Calculated properties

## CdMg3O4 in Amm2
PBEsol results
cell volume: 216.2 Å³
number of formula units Z: 2

## Fe7Al2Ga2 in P-6m2
MACE-MPA-0 (machine-learned potential) results
cell volume (11 atoms): 142.6 Å³

## monoclinic cadmium metasilicate
r2SCAN+D4 results
cell volume (60 atoms): 756.6 Å³

## Hf12Sn3OsO32 in C2
r2SCAN results
cell volume (96 atoms): 1164 Å³